Simulation summary

compound & theory & remark & result \\
\hline
GaSb/CdS0.6875Te0.3125 on InAs(110) & HSE06 + SOC & - & valence-band edge of the first layer above that of the second layer 1.27 eV; computed band gap E$_g$ of the first layer 0.619 eV; computed band gap E$_g$ of the second layer 1.28 eV \\
germanium/ZnSe$_{1-x}$Te$_x$ (x = 0.625) heterojunction on In$_{0.3125}$Al$_{0.25}$Ga$_{0.4375}$As(110) & HSE06 + SOC & - & valence-band edge of the first layer above that of the second layer 0.885 eV; computed band gap E$_g$ of the first layer 0.201 eV \\
In$_{0.4375}$Ga$_{0.5625}$As$_{0.8125}$P$_{0.1875}$/magnesium selenide heterojunction on InP(110) & HSE06 + SOC & - & valence-band edge of the first layer above that of the second layer 1.864 eV; computed band gap E$_g$ of the first layer 0.703 eV; computed band gap E$_g$ of the second layer 3.533 eV \\
β-Al$_{0.5}$In$_{0.25}$Ga$_{1.25}$O$_3$/β-Al$_{1.5}$In$_{0.25}$Ga$_{0.25}$O$_3$ heterojunction on β-Al$_{0.5}$In$_{0.25}$Ga$_{1.25}$O$_3$(010) & a dielectric-dependent hybrid + SOC & this method failed a lab check: barrier for holes & valence-band edge of the first layer above that of the second layer 0.269 eV \\
yttrium indium oxide/YLuO$_3$ heterojunction on BaSn$_{0.5}$Ti$_{0.5}$O$_3$(001) & a dielectric-dependent hybrid + SOC & - & valence-band edge of the first layer above that of the second layer -0.409 eV; computed band gap E$_g$ of the first layer 4.72 eV; computed band gap E$_g$ of the second layer 6.36 eV \\
In$_{0.4375}$Al$_{0.3125}$Ga$_{0.25}$P/In$_x$Al$_{1-x}$P (x = 0.6875) heterojunction on GaAs(001) & HSE06 + SOC & - & valence-band edge of the first layer above that of the second layer -0.082 eV; computed band gap E$_g$ of the first layer 2.147 eV; computed band gap E$_g$ of the second layer 2.137 eV \\
PbTi$_x$Ge$_{1-x}$O$_3$ (x = 0.25)/La$_x$Y$_{1-x}$GaO$_3$ (x = 0.5) heterojunction on SrTiO$_3$(001) & a dielectric-dependent hybrid + SOC & - & valence-band edge of the first layer above that of the second layer 1.249 eV; computed band gap E$_g$ of the first layer 2.620 eV; computed band gap E$_g$ of the second layer 5.928 eV \\
GaAs/In0.5Al0.4375Ga0.0625P on GaAs(001) & HSE06 + SOC & - & valence-band edge of the first layer above that of the second layer 0.725 eV; computed band gap E$_g$ of the first layer 1.304 eV; computed band gap E$_g$ of the second layer 2.197 eV \\
SrZr$_x$Hf$_{1-x}$O$_3$ (x = 0.5)/barium stannate heterojunction on BaSnO$_3$(001) & a dielectric-dependent hybrid + SOC & - & valence-band edge of the first layer above that of the second layer -0.008 eV; computed band gap E$_g$ of the first layer 6.157 eV; computed band gap E$_g$ of the second layer 3.031 eV \\
gallium nitride/Al$_x$Ga$_{1-x}$N (x = 0.375) heterojunction on Al$_{0.5625}$Ga$_{0.4375}$N(0001) & HSE06 + SOC & this method failed a lab check: barrier for holes & valence-band edge of the first layer above that of the second layer 0.344 eV \\
gallium arsenide/GaP$_{1-x}$Sb$_x$ (x = 0.25) heterojunction on GaAs(001) & HSE06 + SOC & - & valence-band edge of the first layer above that of the second layer -0.074 eV; computed band gap E$_g$ of the first layer 1.304 eV; computed band gap E$_g$ of the second layer 1.469 eV \\
LaAl$_x$Lu$_{1-x}$O$_3$ (x = 0.5)/silver niobate heterojunction on BaTiO$_3$(001) & a dielectric-dependent hybrid + SOC & - & valence-band edge of the first layer above that of the second layer -0.651 eV; computed band gap E$_g$ of the first layer 6.482 eV; computed band gap E$_g$ of the second layer 2.238 eV \\
β-Al$_{1.25}$In$_{0.5}$Ga$_{0.25}$O$_3$/β-AlGaO$_3$ heterojunction on β-Ga$_2$O$_3$(001) & a dielectric-dependent hybrid + SOC & this method failed a lab check: barrier for holes & valence-band edge of the first layer above that of the second layer 0.003 eV \\
β-Al$_{1.5}$In$_{0.25}$Ga$_{0.25}$O$_3$/β-AlIn$_x$Ga$_{1-x}$O$_3$ (x = 0.5) heterojunction on β-Al$_{0.75}$Ga$_{1.25}$O$_3$(010) & a dielectric-dependent hybrid + SOC & this method failed a lab check: barrier for holes & valence-band edge of the first layer above that of the second layer -0.111 eV \\
K0.5Ag0.5Ta0.5Nb0.5O3/K0.5Ag0.5NbO3 on K0.5Ag0.5Ta0.5Nb0.5O3(001) & a dielectric-dependent hybrid + SOC & - & valence-band edge of the first layer above that of the second layer -0.0794 eV; computed band gap E$_g$ of the first layer 3.11 eV; computed band gap E$_g$ of the second layer 2.74 eV \\
ZnS$_{1-x}$Se$_x$ (x = 0.875)/AlAs$_{1-x}$P$_x$ (x = 0.625) heterojunction on Zn$_{0.3125}$Mg$_{0.6875}$S(110) & HSE06 + SOC & - & valence-band edge of the first layer above that of the second layer -0.239 eV; computed band gap E$_g$ of the first layer 2.417 eV; computed band gap E$_g$ of the second layer 2.068 eV \\